{"compound": "Ti6WIr5", "space_group": "Cmmm", "method": "r2SCAN", "remark": "metallic, and in good metals electrons carry most of the heat", "B/G": 2.71, "longitudinal acoustic velocity [km/s]": 5.18, "S-wave velocity V_S [km/s]": 2.58, "average acoustic velocity [km/s]": 2.89, "Debye temperature (Θ_D) [K]": 349, "minimum lattice thermal conductivity κ_min [W m⁻¹ K⁻¹]": 0.95}
{"compound": "amorphous Ge16Se57S27", "method": "r²SCAN+rVV10", "remark": "a learned potential made the glass; this method failed its lab check; its conductivities tend to be low", "harmonic (Allen-Feldman) thermal conductivity at 100 K [W m⁻¹ K⁻¹]": 0.116, "harmonic (Allen-Feldman) thermal conductivity at 150 K [W m⁻¹ K⁻¹]": 0.123, "harmonic (Allen-Feldman) thermal conductivity at 200 K [W m⁻¹ K⁻¹]": 0.126, "harmonic (Allen-Feldman) thermal conductivity at 250 K [W m⁻¹ K⁻¹]": 0.127, "harmonic (Allen-Feldman) thermal conductivity at 400 K [W m⁻¹ K⁻¹]": 0.129, "harmonic (Allen-Feldman) thermal conductivity at 500 K [W m⁻¹ K⁻¹]": 0.129}
{"compound": "Na2Ce(CO3)(PO4)", "space_group": "P21/m", "method": "r²SCAN+U", "distance between the nearest carbon and oxygen atoms [Å]": 1.25, "distance between the nearest phosphorus and oxygen atoms [Å]": 1.53, "distance between the nearest sodium and oxygen atoms [Å]": 2.28, "distance between the nearest cerium and oxygen atoms [Å]": 2.37}
{"compound": "gahnite (ZnAl2O4)", "method": "BEEF-vdW", "c33 [GPa]": 273, "c44 [GPa]": 139, "c66 [GPa]": 139, "experiment": "C44 139 GPa (spinel, single crystal, 298 K, Brillouin scattering)"}